According to r²SCAN, CaB2C6 (P6/mmm) has a cell volume V (9 atoms) of 103.0 Å³.

According to r²SCAN, BiOF (R-3m) has a conventional cell volume (hexagonal axes) of 278.1 Å³ and a number of atoms in the cell of 18.